First-principles data

With r2SCAN, we obtain for PbS (P2<sub>1</sub>/m, monoclinic) a crystal density of 4.29 g/cm3 and a cohesive energy of 3.46 eV per atom. Experiment gives PbS (Fm-3m) a cohesive energy of 137 kcal/mol, or 2.97 eV per atom. Experiment gives PbS (cubic, Fm-3m) a density of 7500 kg/m³ (299 K).